Simulation summary

We ran r2SCAN meta-GGA on germylsodium (Pnma, no. 62) and found that its cell volume V is 262.4 Å³ and its number of formula units Z is 4.
We ran r2SCAN meta-GGA on CuWSi2 (P4/mmm, no. 123) and found that its cell volume V is 53.00 Å³, its number of atoms in the cell is 4 and its volume per atom is 13.25 Å³.
When CuZnPd2Pt4Mg8 (P2/m, no. 10) is calculated with PET-MAD-S 1.6 (machine-learned potential), the cell volume V (Z = 1) is 250.0 Å³.
When In2Au4Mg (I4/mmm, no. 139) is calculated with N12, the cell volume V (Z = 2) is 278.7 Å³.
We ran r2SCAN+U on K2NiF4-type VSr2O4 and found that its cell volume V (Z = 2) is 186.9 Å³ and its volume per atom is 13.35 Å³.
When PbBeN2 (I-42d, no. 122) is calculated with DFT (PBEsol), the cell volume V (16 atoms) is 188.0 Å³ and the volume per atom is 11.75 Å³.
When BiAsSb2S6 (Cm, no. 8) is calculated with rVV10, the cell volume V (20 atoms) is 506.2 Å³ and the volume per atom is 25.31 Å³.
We ran PET-MAD-S 1.6 (machine-learned potential) on Na4OBr2 (I4/mmm) and found that its cell volume V (14 atoms) is 298.7 Å³.
When CdZnSSe (P63mc) is calculated with DFT (PBEsol), the cell volume V is 188.7 Å³, the number of formula units Z is 2 and the volume per atom is 23.59 Å³.
We ran r2SCAN meta-GGA on TiMnAl (P4122) and found that its cell volume V (Z = 4) is 183.2 Å³ and its volume per atom is 15.27 Å³.
When Hf2Pd (I4/mmm) is calculated with DFT (PBEsol), the cell volume V (Z = 2) is 112.9 Å³.
We ran PET-MAD-S 1.6+D3(BJ) (machine-learned potential) on thortveitite-type scandium disilicate and found that its cell volume V is 251.3 Å³ and its number of atoms in the cell is 22.
When V2Hf2C3 (C2/m, no. 12) is calculated with r2SCAN meta-GGA, the cell volume V is 169.0 Å³ and the number of formula units Z is 2.
When monoclinic tungsten trioxide (P21/c, no. 14) is calculated with revPBE+D3 (remark: D3 may have made this false), the cell volume V (Z = 8) is 439.4 Å³.
When AlSiTe3 (P-31m, no. 162) is calculated with HSEsol, the cell volume V (10 atoms) is 289.0 Å³ and the volume per atom is 28.90 Å³.
We ran DFT (PBE) on Ta2VC3 (P-3m1) and found that its cell volume V (Z = 1) is 63.29 Å³.
We ran MACE-MPA-0 (machine-learned potential) on Fe5ZrHf4 (P4/mmm, no. 123) and found that its cell volume V is 155.1 Å³ and its number of formula units Z is 1.
When PtZn2Al (P4/mmm) is calculated with BEEF-vdW, the cell volume V is 59.52 Å³, the number of atoms in the cell is 4 and the volume per atom is 14.88 Å³.
We ran DFT (PBE) on ordered Hf0.5Zr0.5O2 (Pc, no. 7) and found that its cell volume V is 137.2 Å³, its number of atoms in the cell is 12 and its volume per atom is 11.43 Å³.
When ordered Cs2AuAs0.5P0.5 (Amm2, no. 38) is calculated with r2SCAN meta-GGA, the cell volume V is 579.1 Å³ and the number of atoms in the cell is 16.
When B3AlP3As (Amm2, no. 38) is calculated with DFT (PBEsol), the cell volume V is 227.2 Å³ and the number of formula units Z is 2.
When CdO (Fm-3m) is calculated with DFT (PBE), the cell volume V (Z = 4) is 108.4 Å³.
When Ba10As5ClBr4 (R-3m, no. 166) is calculated with DFT (PBEsol), the cell volume V (hexagonal axes) is 2233 Å³ and the number of formula units Z is 3.
When InScGa2O6 (R3, no. 146) is calculated with DFT (PBEsol), the cell volume V (hexagonal axes, Z = 3) is 326.5 Å³.